DFT results

| Crystal | Space group | Method | Result |
|---|---|---|---|
| fcc W | - | vdW-DF3-opt1 | conventional cell volume (4 atoms) 64.43 Å³ |
| ordered InAs$_{0.75}$Sb$_{0.25}$ | Cm | PBEsol | conventional cell volume (16 atoms) 476.7 Å³ |
| MgHgTe$_{2}$ | R3m | PBEsol | conventional cell volume (hexagonal axes) 407.8 Å³; number of formula units Z 3 |
| BaAs$_{2}$P | C2/m | r2SCAN | conventional cell volume 435.3 Å³; number of formula units Z 4; volume per atom 27.20 Å³ |
| Pt | I4/mmm | r2SCAN | conventional cell volume 30.94 Å³; number of atoms in the cell 2 |
| Mg$_{2}$CdZn$_{3}$Te$_{6}$ | P3m1 | LDA | conventional cell volume 363.6 Å³; number of formula units Z 1; volume per atom 30.30 Å³ |
| Mg$_{3}$Zn$_{2}$Cu | Cmmm | PET-OMat-S (machine-learned potential) | conventional cell volume (Z = 2) 203.9 Å³; volume per atom 16.99 Å³ |
| La$_{2}$ZnPtO$_{6}$ | C2/m | PBEsol | conventional cell volume (Z = 2) 247.9 Å³ |
| Sc$_{3}$PBi$_{2}$ | P$\bar{3}$m1 | SevenNet-0 (machine-learned potential) | conventional cell volume (Z = 1) 145.5 Å³; volume per atom 24.25 Å³ |
| CePtIn$_{2}$ | Cmcm | PBE | conventional cell volume (Z = 4) 373.4 Å³; volume per atom 23.34 Å³ |
| WCoNiCu | Pmmm | PBEsol | conventional cell volume 47.21 Å³; number of formula units Z 1; volume per atom 11.80 Å³ |
| γ-MoC | - | PBEsol | conventional cell volume (2 atoms) 20.28 Å³ |
| RbBS$_{2}$ | R$\bar{3}$c | r2SCAN | conventional cell volume (hexagonal axes) 1984 Å³; number of atoms in the cell 72 |
| Sc$_{2}$Al$_{3}$InTe$_{8}$ | C2/m | r2SCAN | conventional cell volume 851.2 Å³; number of formula units Z 2; volume per atom 30.40 Å³ |
| Hg6S5Se | P-3m1 | MACE-MPA-0 (machine-learned potential) | conventional cell volume (12 atoms) 267.9 Å³ |
| Zr$_{7}$IrO$_{16}$ | P1 | r2SCAN | conventional cell volume 275.0 Å³; number of atoms in the cell 24 |
| NpAsTe | P4/nmm | PBEsol | conventional cell volume (Z = 2) 143.0 Å³ |
| B1 LaTe | - | SCAN | conventional cell volume 272.2 Å³; number of atoms in the cell 8 |
| Y$_{2}$PdAg | Amm2 | HSE06 | conventional cell volume 189.6 Å³; number of atoms in the cell 8 |
| Ta$_{4}$NbC$_{4}$H | I4/m | r2SCAN | conventional cell volume (20 atoms) 219.4 Å³; volume per atom 10.97 Å³ |
| AgCuGa$_{2}$S$_{2}$Te$_{2}$ | C2 | PET-OMAD-S+D3(BJ) (machine-learned potential) | conventional cell volume (16 atoms) 364.6 Å³ |
| CoGa$_{2}$Se$_{4}$ | I$\bar{4}$2m | PET-OMat-S (machine-learned potential) | conventional cell volume 344.5 Å³; number of atoms in the cell 14 |
| Ca2Pt4Zn3 | Cmce | r2SCAN | conventional cell volume (36 atoms) 633.2 Å³ |
| Cs$_{2}$NaMnF$_{6}$ | Fm$\bar{3}$m | PET-OMat-S (machine-learned potential) | conventional cell volume (Z = 4) 699.5 Å³; volume per atom 17.49 Å³ |
| Re$_{2}$Se$_{3}$S | P$\bar{1}$ | r2SCAN+rVV10 | conventional cell volume 244.7 Å³; number of formula units Z 2 |
| Nb5Ge3 | I4/mcm | r2SCAN | conventional cell volume 533.1 Å³; number of atoms in the cell 32 |
| Mo$_{2}$FePt$_{9}$ | P4/mmm | BEEF-vdW | conventional cell volume (12 atoms) 187.5 Å³ |
| DyCuGe | P6$_{3}$mc | revTPSS | conventional cell volume 108.9 Å³; number of formula units Z 2; volume per atom 18.15 Å³ |
| LaSe$_{2}$S | Cmcm | r2SCAN+D4 | conventional cell volume 388.8 Å³; number of formula units Z 4 |
| LiCuSi$_{2}$B$_{12}$ | R3m | r2SCAN | conventional cell volume (hexagonal axes) 421.0 Å³; number of atoms in the cell 48 |
| Rb$_{2}$Ce$_{2}$HfS$_{6}$ | C2/m | r2SCAN+rVV10 | conventional cell volume 655.4 Å³; number of atoms in the cell 22 |
| Sr$_{3}$P$_{2}$ | P$\bar{3}$m1 | LAK | conventional cell volume (5 atoms) 161.8 Å³ |